DFT results

ottemannite Sn<sub>2</sub>S<sub>3</sub> (Pnma)
functional: r²SCAN and r²SCAN+rVV10
maximum polar LO phonon wavenumber: 321 cm^-1

ZnFeNpO6 (P-31c)
functional: r²SCAN+U shifted to the HSE06 gap
long-wavelength refractive index: 2.47
high-frequency dielectric constant: 6.09
refractive index at 589 nm: 2.66
zero-frequency electronic birefringence Δn(0): 0.120
birefringence (λ = 589 nm): 0.155
threshold energy for direct absorption of 1 per micrometer: 2.56 eV

trigonal PdAuSb<sub>2</sub> (P-3m1)
functional: MACE-MPA-0 (machine-learned potential)
remark: without LO-TO splitting
ω<sub>max</sub>(Γ): 150 cm^-1

triclinic LiUVO<sub>6</sub> (P-1)
functional: r²SCAN
mean Bader atomic volume of lithium: 3.4 Å^3
mean Bader atomic volume of uranium: 15.0 Å^3
mean Bader atomic volume of vanadium: 7.6 Å^3
mean Bader atomic volume of oxygen: 17.9 Å^3

orthorhombic Tl<sub>2</sub>Cu<sub>2</sub>SnTe<sub>4</sub> (Fmm2)
functional: HSE06
computed minimum direct energy gap: 0.94 eV

cubic Sr<sub>3</sub>Rh<sub>4</sub>Ge<sub>4</sub> (I-43m)
functional: r²SCAN
Rh–Ge nearest-neighbor distance: 2.41 angstrom
Sr–Ge nearest-neighbor distance: 3.16 angstrom

Sb2TeSe2 (R3m)
functional: r²SCAN+rVV10
second-order elastic constant C<sub>11</sub>: 87.1 GPa
second-order elastic constant C<sub>12</sub>: 24.2 GPa
second-order elastic constant C<sub>13</sub>: 19.1 GPa
second-order elastic constant C<sub>33</sub>: 36.1 GPa
second-order elastic constant C<sub>44</sub>: 18.1 GPa
second-order elastic constant C<sub>14</sub>: -9.1 GPa

B in place of Si at the interface of NiSi(100) on Si(111), 1.3×10¹⁴ per cm²
functional: HSE06
remark: a nearly equal site gives another shift; the contact is strongly strained; an idealized interface; the same calculation in r2SCAN failed its lab check
E(Si site, interior of Si) − E(main interface site): 0.78 eV
energy at the substitutional site in the third Si atomic layer relative to the main interface site: 0.06 eV
energy at the substitutional site in the second Si atomic layer relative to the main interface site: 0.07 eV
energy on the substitutional site in the first atomic layer of Si relative to the main interface site: 0.00 eV
energy at the Si site in bulk NiSi relative to the main interface site: 1.31 eV